Calculated properties

| crystal | theory | remark | result |
|---|---|---|---|
| tetragonal BiOBr(001)/cubic VFeSb(110) | r2SCAN+rVV10 | - | W_sep 0.58 J m-2; d_min (film–substrate) 2.53 Å; potential step due to the interface dipole 0.31 eV |
| orthorhombic TiGe2(001)/rhombohedral Bi2Se3(0001) | r2SCAN+rVV10 | this method failed a lab check: work of separation | W_sep 0.646 J m-2 |
| I41/amd CaCrO4(110) on Fm-3m SrSe(100) | r2SCAN+rVV10 | - | W_sep 0.48 J m-2; d_min (film–substrate) 2.49 Å; potential step due to the interface dipole 0.64 eV |
| 3C-Ag(110)/orthorhombic CaCl2(110), lattice match 4 | r2SCAN+rVV10 | this method failed a lab check: work of separation | W_sep 0.414 J m-2 |
| orthorhombic perovskite NdGaO3(100)/cubic AlP(110) | r2SCAN+rVV10 | - | W_sep 2.10 J m-2; d_min (film–substrate) 1.82 Å; potential step due to the interface dipole -1.79 eV |
| hexagonal BeO(0001)B/hexagonal WS2(0001), lattice match 2 | r2SCAN+rVV10 | - | W_sep 0.571 J m-2; d_min (film–substrate) 2.29 Å; potential step due to the interface dipole 0.371 eV |
| Fe2P-type Pd2Si(11-21)/hexagonal Cr2AlC(0001) | r2SCAN+rVV10 | - | W_sep 4.31 J m-2; d_min (film–substrate) 2.38 Å; Φ(Pd2Si) − Φ(Cr2AlC) 0.34 eV |
| wurtzite-stannite Cu2HgSiSe4(110)/hexagonal ZnO(10-10) | r2SCAN+rVV10 | - | W_sep 0.56 J m-2; d_min (film–substrate) 2.01 Å; potential step due to the interface dipole 0.12 eV |